Pt2YSi2 in I4/mmm
functional: BEEF-vdW
cell volume V: 174.1 Å³
number of atoms in the cell: 10

Mg2BeHgZn2TeS5 in P1
functional: DFT (PBEsol)
cell volume V: 258.5 Å³
number of formula units Z: 1

MoGaAl in P3212
functional: r2SCAN+rVV10
cell volume V (Z = 3): 134.5 Å³

HfSrO3 in Imma
functional: DFT (PBE)
cell volume V (Z = 4): 280.9 Å³

AlB2-type HfB2 in P6/mmm
functional: vdW-DF2
cell volume V: 31.04 Å³
number of atoms in the cell: 3

InAg6V in P4/mmm
functional: r2SCAN meta-GGA
remark: not the ground state
cell volume V (8 atoms): 142.0 Å³
volume per atom: 17.76 Å³

NaBiZr2O6 in P4/mmm
functional: DFT (PBE)
cell volume V: 141.9 Å³
number of formula units Z: 1

Sr2SnTe3 in Pmn21
functional: r2SCAN+rVV10
cell volume V: 428.2 Å³
number of formula units Z: 2
volume per atom: 35.68 Å³

HfTe2 in Pa-3
functional: r2SCAN+rVV10
cell volume V (Z = 4): 353.6 Å³

YTaAs in I4/mmm
functional: HSE06 hybrid DFT
cell volume V: 243.3 Å³
number of formula units Z: 4
volume per atom: 20.28 Å³

CsAuIn2S4 in P-3m1
functional: r2SCAN+rVV10
cell volume V: 200.1 Å³
number of formula units Z: 1

Cu2Y3 in Cmmm
functional: r2SCAN meta-GGA
cell volume V: 241.9 Å³
number of atoms in the cell: 10